Calculations on VRu4Ga3 in I4/mmm with r2SCAN meta-GGA yield a maximum ρλ over the transport axes of 12.2 ×10⁻¹⁶ Ω m².

Calculations on Y3Te2S in P-3m1 with r2SCAN+rVV10 yield a total DOS at the Fermi energy calculated with SOC of 0.69 per eV per atom.

With r2SCAN+U, we obtain for NaCrTi2O6 in C2/c an energy offset ΔE to the next same-spin valence band of 0.00 eV.

With r2SCAN meta-GGA, we obtain for Y2Ru2Ir3B4 in Fmmm a mean atoms-in-molecules (AIM) basin volume for Y of 14.3 Å^3, a mean atoms-in-molecules (AIM) basin volume for Ru of 15.8 Å^3, a mean atoms-in-molecules (AIM) basin volume for Ir of 19.4 Å^3 and a mean atoms-in-molecules (AIM) basin volume for B of 8.1 Å^3.

With r2SCAN meta-GGA, we obtain for the (0 1 0) face of Rb3SiTe3 in C2/m a surface ionization potential (IP) of 3.11 eV.

Calculations on the (1 0 0) face of HfCoPt2 in I4/mmm (7.8 Å film) with PBEsol+DMFT yield a largest lasting magnetic moment of any d shell in the paramagnetic regime of 1.815 μB and a maximum short-time (τ = 0) d-shell moment of 1.950 μB.

With r2SCAN+SOC, we obtain for NbV4Fe5 in P4/mmm a spin magnetization of 0.44 T.

Calculations on ScZr2N3 in Immm with r2SCAN meta-GGA yield a zz component of the Sc electric-field-gradient tensor in its principal axis system of -0.30 ×10²¹ V/m², an asymmetry parameter of the electric field gradient at Sc of 0.08, a magnitude of the Sc quadrupole coupling constant of 1.58 MHz, a position of the highest-frequency peak in the scandium NQR spectrum of 0.339 MHz, a zz component of the Zr electric-field-gradient tensor in its principal axis system of 0.54 ×10²¹ V/m² and an asymmetry parameter of the electric field gradient at Zr of 0.46.

With r2SCAN meta-GGA, we obtain for double perovskite Sr2CuWO6 a 1D u_rms(Sr) at 298 K of 0.091 Å, a 1D u_rms(Cu) at 298 K of 0.074 Å, a 1D u_rms(W) at 298 K of 0.062 Å and a 1D u_rms(O) at 298 K of 0.099 Å.

With r2SCAN+SOC, we obtain for 1T-HfS2 in P-3m1 a spin splitting of the valence band of 0.00 meV, a valence-band spin-splitting strength α_v of 0.00 eV Å, a CB spin splitting of 0.00 meV and a conduction-band spin-splitting constant α of 0.00 eV Å.

With r2SCAN meta-GGA, we obtain for Ti3Co2Rh in P4/mmm a volume magnetization μ_0M of 0.35 T and a spin polarisation at the Fermi level of 52 %.

With HSE06 hybrid DFT, we obtain for Cu2MnSiSSe3 in Cm (on the lattice of Cu2CdSiSSe3) a largest local spin magnetic moment μ_spin of 4.500 μB.

Calculations on Li2LaAlTe4 in I-42m with r2SCAN+rVV10 yield a B_0 of 38 GPa.

Calculations on BaAgCd2 in Cmcm with r2SCAN meta-GGA yield a R(450 nm) of 59 %, a R(550 nm) of 55 %, a R(633 nm) of 57 % and a R(650 nm) of 57 %.

With r2SCAN shifted to the HSE06 gap, we obtain for ZnO in P3m1 an ordinary-ray index of refraction at a wavelength of 589 nm of 2.06 and an index of refraction for c-polarized light (589 nm) of 2.07. As measured, ZnO (wurtzite, P63mc) has a refractive index of 2 (in the basal plane, wavelength within 546-633 nm). As measured, ZnO (zincite, P63mc) has a refractive index of 2 (at 656.3 nm, along c).

Calculations on NaCm(SO4)2 in P-1 with HSE06 hybrid DFT yield a computed E_g^dir of 6.97 eV and a computed energy gap including spin-orbit interaction of 6.22 eV.

Calculations on the (0 0 1) face of usovite (Ba2CaMgAl2F14) (F-terminated, with Mg beneath, from the bulk band edges) with r2SCAN meta-GGA yield an E_vac − E_CBM of 0.59 eV.

With r2SCAN meta-GGA, we obtain for Ta5Ga2Sn in Fmmm an atomic volume of 17.4 Å³/atom.

Calculations on AgGa(SeO4)2 in C2/m with r2SCAN meta-GGA yield a computed E_g^dir of 1.97 eV.

Calculations on Cr2VTe4 in C2/m with r2SCAN meta-GGA yield a B_0 of 52 GPa.

With r2SCAN meta-GGA, we obtain for YAg3P2S8 in C2/c an effective longitudinal optical phonon frequency of 22 meV.

With r2SCAN+rVV10, we obtain for LaB6(111) (Pm-3m) grown on Ca3VN3(010) (Cmcm) a minimum atom–atom distance between film and substrate of 2.51 Å and an interfacial dipole of 1.66 eV.

With r2SCAN+U+rVV10, we obtain for Cu2GeF8 in C2/m a magnetic moment of 0.00 Bohr magnetons per atom.

Calculations on Ta5TiC3 in P3m1 with HSE06 hybrid DFT (remark: doubtful: it includes the strain energy of another functional's geometry) yield an enthalpy of formation of -0.78 eV/atom.